Calculated properties

r2SCAN+U+rVV10 predicts that monoclinic RbFeBr3 (space group C2/c) has a mean Bader effective charge Q_B of Rb of 0.87 e, a mean Bader effective charge Q_B of Fe of 1.23 e and a mean Bader effective charge Q_B of Br of -0.70 e.
r2SCAN predicts that ZrPd5P (space group P4/mmm) has a mean Bader effective charge Q_B of Zr of 1.84 e, a mean Bader effective charge Q_B of Pd of -0.36 e and a mean Bader effective charge Q_B of P of -0.06 e.